DFT results

compound  functional  volume of the unit cell [Å³]  number of formula units Z
C15 YIr2  DFT-PBEsol  421.0  8